compound; symmetry; case; method; remark; highest optical phonon frequency at Γ [1/cm]
Ga1 Nb1; Cmcm, #63; under biaxial strain of -1% in the (010) plane; SevenNet-0 (machine-learned potential); without LO-TO splitting; 278